Calculated properties

When holes in the valence band of tetragonal scheelite bismuth vanadate is calculated with r2SCAN + spin-orbit coupling, the thermopower at 600 K for a doping level of 1e+18 cm⁻³ is 765 μV/K, the thermopower at 600 K for a doping level of 1e+19 cm⁻³ is 567 μV/K, the thermopower at 600 K for a doping level of 1e+20 cm⁻³ is 369 μV/K and the thermopower at 600 K for a doping level of 1e+21 cm⁻³ is 174 μV/K.
We ran r2SCAN + spin-orbit coupling on holes in the valence band of triclinic Ag2CuAsO4 [P1, No. 1] (remark: The undoped crystal's own electrons and holes change the coefficient by 10 μV/K or more up to 10¹⁸ per cm³ at 300 K, up to 10²⁰ at 600 K and up to 10²¹ at 900 K, and the second set's often at heavier doping and lower temperature too. Those values, of which some even have their sign reversed, hang on the gap, and on giving electrons and holes the same relaxation time. r2SCAN usually makes a gap too narrow. HSE06 gives these bands a gap of 1.07 eV) and found that its thermopower at 600 K for a doping level of 1e+18 cm⁻³ is -209 μV/K, its thermopower at 600 K for a doping level of 1e+19 cm⁻³ is -132 μV/K, its thermopower at 600 K for a doping level of 1e+20 cm⁻³ is 295 μV/K and its thermopower at 600 K for a doping level of 1e+21 cm⁻³ is 182 μV/K.
We ran HSE06 + spin-orbit coupling on negative charge carriers (e⁻) in alpha-thorium tetrachloride (remark: The electrons are so heavy that they may hop rather than move in bands, which the calculation assumes) and found that its thermopower at 600 K for a doping level of 1e+18 cm⁻³ is -852 μV/K, its thermopower at 600 K for a doping level of 1e+19 cm⁻³ is -653 μV/K, its thermopower at 600 K for a doping level of 1e+20 cm⁻³ is -455 μV/K and its thermopower at 600 K for a doping level of 1e+21 cm⁻³ is -256 μV/K.
We ran r2SCAN + spin-orbit coupling on holes in the valence band of rhombohedral SrCa6O(PO4)4 [R-3m, No. 166] (remark: The holes are so heavy that they may hop rather than move in bands, which the calculation assumes) and found that its thermopower at 600 K for a doping level of 1e+18 cm⁻³ is 815 μV/K, its thermopower at 600 K for a doping level of 1e+19 cm⁻³ is 617 μV/K, its thermopower at 600 K for a doping level of 1e+20 cm⁻³ is 418 μV/K and its thermopower at 600 K for a doping level of 1e+21 cm⁻³ is 212 μV/K.
We ran r2SCAN + spin-orbit coupling on holes in InSiP3 [Pnma] (remark: The undoped crystal's own electrons and holes change the coefficient by 10 μV/K or more up to 10¹⁸ per cm³ at 300 K, up to 10¹⁹ at 600 K and up to 10²⁰ at 900 K, and the second set's often at heavier doping and lower temperature too. Those values, of which some even have their sign reversed, hang on the gap, and on giving electrons and holes the same relaxation time. r2SCAN usually makes a gap too narrow. HSE06 gives these bands a gap of 0.50 eV) and found that its thermopower at 600 K for a doping level of 1e+18 cm⁻³ is -28 μV/K, its thermopower at 600 K for a doping level of 1e+19 cm⁻³ is 101 μV/K and its thermopower at 600 K for a doping level of 1e+20 cm⁻³ is 153 μV/K.
We ran hybrid DFT (HSE06) on holes in RbTmS2 [R-3m] and found that its thermopower at 600 K for a doping level of 1e+18 cm⁻³ is 652 μV/K, its thermopower at 600 K for a doping level of 1e+19 cm⁻³ is 454 μV/K, its thermopower at 600 K for a doping level of 1e+20 cm⁻³ is 259 μV/K and its thermopower at 600 K for a doping level of 1e+21 cm⁻³ is 91 μV/K.
When negative charge carriers (e⁻) in hexagonal tungsten trioxide [P63/mcm, No. 193] is calculated with r2SCAN + spin-orbit coupling, the thermopower at 600 K for a doping level of 1e+18 cm⁻³ is -530 μV/K, the thermopower at 600 K for a doping level of 1e+19 cm⁻³ is -338 μV/K, the thermopower at 600 K for a doping level of 1e+20 cm⁻³ is -184 μV/K and the thermopower at 600 K for a doping level of 1e+21 cm⁻³ is -63 μV/K.
When holes in the valence band of trigonal SrCu2GeS4 [P3221, No. 154] is calculated with HSE06 + spin-orbit coupling, the thermopower at 600 K for a doping level of 1e+18 cm⁻³ is 605 μV/K, the thermopower at 600 K for a doping level of 1e+19 cm⁻³ is 407 μV/K, the thermopower at 600 K for a doping level of 1e+20 cm⁻³ is 217 μV/K and the thermopower at 600 K for a doping level of 1e+21 cm⁻³ is 77 μV/K.